First-principles data

triclinic Na2NiP2O7 (P-1) was studied in DFT (r2SCAN), where its mass density equals 3.43 g/cc, its energy above the convex hull of competing phases equals 21 meV atom⁻¹ and its cohesive energy equals 5.01 eV atom⁻¹.